First-principles data

Within r2SCAN+U+rVV10, TlMnPuBr6 [P-31c] is found to have a distance between the nearest manganese and bromine atoms of 2.70 Å, a distance between the nearest plutonium and bromine atoms of 2.87 Å and a distance between the nearest thallium and bromine atoms of 3.25 Å. Ba₃Ag₄In₇ intermetallic [No. 12] was studied in r2SCAN, where its distance between the nearest silver and indium atoms equals 2.83 Å and its distance between the nearest barium and silver atoms equals 3.43 Å. Within r2SCAN+U, the hafnium vanadium molybdenum oxide HfV₂MoO₆ [No. 146] is found to have a distance between the nearest vanadium and oxygen atoms of 1.98 Å, a distance between the nearest hafnium and oxygen atoms of 2.03 Å and a distance between the nearest molybdenum and oxygen atoms of 2.13 Å. Within r2SCAN+rVV10, the thallium yttrium bismuth sulfide Tl₃Y₂BiS₆ [No. 12] is found to have a distance between the nearest yttrium and sulfur atoms of 2.75 Å, a distance between the nearest bismuth and sulfur atoms of 2.82 Å and a distance between the nearest thallium and sulfur atoms of 3.16 Å. the uranium tin telluride USnTe [No. 129] was studied in r2SCAN+rVV10, where its shortest Sn–Sn distance equals 3.02 Å and its distance between the nearest uranium and tellurium atoms equals 3.15 Å. Within r2SCAN+U, K₂Mn₃V₂O₈(CO₃) [No. 176] is found to have a distance between the nearest carbon and oxygen atoms of 1.29 Å, a distance between the nearest vanadium and oxygen atoms of 1.69 Å, a distance between the nearest manganese and oxygen atoms of 2.11 Å and a distance between the nearest potassium and oxygen atoms of 2.77 Å. Ag₃AsO₄ (silver(I) arsenate) [No. 15] was studied in r2SCAN, where its distance between the nearest arsenic and oxygen atoms equals 1.70 Å and its distance between the nearest silver and oxygen atoms equals 2.19 Å. Within r2SCAN, the thallium silver neptunium oxide Tl₄AgNp₃O₁₂ [No. 229] is found to have a distance between the nearest neptunium and oxygen atoms of 1.87 Å, a distance between the nearest silver and oxygen atoms of 2.46 Å and a distance between the nearest thallium and oxygen atoms of 3.06 Å. HfZn₃ intermetallic [No. 194] was studied in r2SCAN, where its shortest Zn–Zn distance equals 2.68 Å and its distance between the nearest hafnium and zinc atoms equals 2.78 Å. Within r2SCAN+rVV10, C₈H₁₂Br₂O₄ [No. 14] is found to have a distance between the nearest carbon and hydrogen atoms of 1.08 Å, a distance between the nearest carbon and oxygen atoms of 1.21 Å and a distance between the nearest carbon and bromine atoms of 1.99 Å. Fe₄Ir₅Zn intermetallic [No. 123] was studied in r2SCAN, where its distance between the nearest iron and iridium atoms equals 2.57 Å and its distance between the nearest iridium and zinc atoms equals 2.60 Å. Within r2SCAN, SrAl₇ intermetallic [No. 225] is found to have a shortest Al–Al distance of 3.00 Å and a distance between the nearest strontium and aluminum atoms of 3.00 Å. Cs₃RbHg₂Sn₂ intermetallic [No. 6] was studied in r2SCAN, where its distance between the nearest mercury and tin atoms equals 2.77 Å, its distance between the nearest rubidium and mercury atoms equals 3.90 Å, its distance between the nearest cesium and mercury atoms equals 3.94 Å and its distance between the nearest cesium and rubidium atoms equals 3.96 Å. Ca₂IrAl₃ intermetallic [No. 194] was studied in r2SCAN, where its shortest Al–Al distance equals 2.66 Å, its distance between the nearest iridium and aluminum atoms equals 2.66 Å and its distance between the nearest calcium and aluminum atoms equals 3.13 Å. Within r2SCAN, the lithium manganese titanium sulfide Li₂MnTi₂S₆ [No. 12] is found to have a distance between the nearest titanium and sulfur atoms of 2.43 Å, a distance between the nearest manganese and sulfur atoms of 2.50 Å and a distance between the nearest lithium and sulfur atoms of 2.58 Å. Within r2SCAN, the cesium lanthanum fluoride Cs₃LaF₆ [No. 12] is found to have a distance between the nearest lanthanum and fluorine atoms of 2.33 Å and a distance between the nearest cesium and fluorine atoms of 2.91 Å.